AgSbSe2 (space group P4/mmm, No. 123) by RPBE → volume of the conventional unit cell 99.19 Å³, number of atoms in the cell 4